{"compound": "MgHfO3 (magnesium hafnate)", "space_group": "R-3", "system": "(0001) facet", "method": "r2SCAN+rVV10", "E_surf [J m⁻²]": 1.26}
{"compound": "La7YO12(02-21)", "space_group": "P3m1", "method": "r²SCAN", "E_surf [J m⁻²]": 0.79}
{"compound": "Nb5GaGe3(10-12)", "space_group": "P6_3/mcm", "method": "r²SCAN", "E_surf [J m⁻²]": 1.85}
{"compound": "Mg2Mn3O8(10-12)", "space_group": "P6_3mc", "method": "r²SCAN", "remark": "may be polar", "E_surf [J m⁻²]": 1.43}
{"compound": "NaNi2AlO6", "space_group": "C2/m", "system": "(001) surface, no spin", "method": "r2SCAN+U+rVV10", "E_surf [J m⁻²]": 0.58}
{"compound": "Sn2O(CN2)", "space_group": "Pccn", "system": "(001) surface, ending in half a plane of O over N", "method": "r²SCAN", "E_surf [J m⁻²]": 0.42}
{"compound": "YBO2Se(100)", "space_group": "Cmc2_1", "system": "film 8.4 angstroms in thickness", "method": "vdW-DF", "remark": "doubtful: it includes the strain energy of another functional's geometry", "E_surf [J m⁻²]": 0.49}
{"compound": "UB4 (uranium tetraboride)", "space_group": "P4/mbm", "system": "(221) facet", "method": "r²SCAN", "E_surf [J m⁻²]": 2.08}
{"compound": "Ag2HfTiO2(AsO4)2(100)", "space_group": "Pna2_1", "method": "r2SCAN+rVV10", "E_surf [J m⁻²]": 0.87}
{"compound": "Cu2ZnGeTe2S2", "space_group": "Pmn21", "system": "(110) surface", "method": "r²SCAN", "E_surf [J m⁻²]": 0.25}
{"compound": "Pb8Sn7RuTe16(11-1)", "space_group": "Cm", "method": "r2SCAN+rVV10", "E_surf [J m⁻²]": 0.41}
{"compound": "CsAgBr2(001)", "space_group": "Cmcm", "system": "top layer CsAgBr2, then CsAgBr2", "method": "r2SCAN+rVV10", "E_surf [J m⁻²]": 0.24}
{"compound": "ZrNbCu", "space_group": "P4/nmm", "system": "(001) surface", "method": "r²SCAN", "E_surf [J m⁻²]": 1.94}
{"compound": "Sr2PdO4(010)", "space_group": "Pbam", "system": "film 14.6 angstroms in thickness", "method": "MACE-MPA-0+D3(BJ) (machine-learned potential)", "E_surf [J m⁻²]": 1.70}
{"compound": "CoGa2Al6", "space_group": "P-62m", "system": "(10-10) surface, 5.9 Å film", "method": "LDA", "remark": "doubtful: it includes the strain energy of another functional's geometry", "E_surf [J m⁻²]": 1.12}
{"compound": "Ra5YO6(111)", "space_group": "C2/m", "method": "r²SCAN", "E_surf [J m⁻²]": 0.32}